DFT results

With DD-RSH-CAM, we obtain for Li on the Sr site in beta-Sr2SiO4 (Wyck. 4e, frac. coords [0.31, 0.16, 0.08]) (remark: further charges may be stable) a ZPL position for electron capture by a center of charge 0 of 6.03 eV, a Franck–Condon shift for electron capture at charge 0 of 1.72 eV, a mean phonon energy of the q → q − 1 electron-capture transition with q = 0 of 67 meV, a lower-bound estimate of the Huang–Rhys parameter S for electron trapping in charge state 0 of 25.8, a classical barrier for electron capture by multiphonon emission at a center of charge 0 of 2.71 eV and a PL peak position for radiative electron capture by the 0 charge state of 4.31 eV.